Computed values

crystal, space group, method, interband contribution to ε2 at 0.5 eV, interband contribution to ε2 at 0.75 eV, interband contribution to ε2 at 1 eV, interband contribution to ε2 at 1.25 eV, interband contribution to ε2 at 1.5 eV, interband contribution to ε2 at 2 eV
Hf2Cu2Al3, Cmcm, r2SCAN, 59, 45, 37, 32, 26, 25
Mg3Ag3Al2, Immm, r2SCAN, 104, 65, 46, 40, 37, 19
Sr3Ga3Si (strontium gallium silicide), "C2/m, #12", r2SCAN, 30, 20, 17, 18, 19, 15
LaFe3Si2 (lanthanum iron silicide), "P6_3/mmc, #194", r2SCAN, 57, 39, 31, 23, 21, 17